## ordered Cs0.5Rb0.5TcF6 in R-3m, no. 166
r²SCAN results
mixing energy relative to CsTcF6 and RbTcF6 in the R-3m structure: 1.506 meV per atom